Calculated properties

When Zr8Cr2FePt [C222] is calculated with PBEsol+DMFT, the electronic heat capacity coefficient γ is 46.80 mJ/(mol K²). When β-niobium subnitride (Nb2N) [P-31m] is calculated with PBEsol+DMFT, the electronic heat capacity coefficient γ is 3.030 mJ/(mol K²). When MAX-phase niobium gallium carbide (Nb2GaC) ((10-10) biaxial strain, ε = +0.8%) is calculated with PBEsol+DMFT, the electronic heat capacity coefficient γ is 4.540 mJ/(mol K²). We ran PBEsol+DMFT on the (100) surface of LiRuO3 [Pnma] (10.3 Å film) and found that its electronic heat capacity coefficient γ is 17.625 mJ/(mol K²). When VRuSi [I4mm] is calculated with PBEsol+DMFT, the electronic heat capacity coefficient γ is 5.172 mJ/(mol K²). We ran PBEsol+DMFT on Nb₂Pt₃S₆Se₄ [P3m1] and found that its electronic heat capacity coefficient γ is 14.76 mJ/(mol K²). We ran PBEsol+DMFT on Cr₄CoNiB₄ [Pmmm] ((100) biaxial strain, ε = -2%) and found that its electronic heat capacity coefficient γ is 22.04 mJ/(mol K²). We ran PBEsol+DMFT on Nb2AgAuIn2 [Amm2] and found that its electronic heat capacity coefficient γ is 20.850 mJ/(mol K²). When CrRu₅Al₄ [P4/mmm] is calculated with PBEsol+DMFT, the electronic heat capacity coefficient γ is 31.11 mJ/(mol K²). When TaCo8 [I4/mmm] is calculated with PBEsol+DMFT, the electronic heat capacity coefficient γ is 99.45 mJ/(mol K²). When anti-NiAs-type MoH is calculated with PBEsol+DMFT, the electronic heat capacity coefficient γ is 2.272 mJ/(mol K²). We ran PBEsol+DMFT on VFeCoGa [P4₂22] and found that its electronic heat capacity coefficient γ is 19.408 mJ/(mol K²).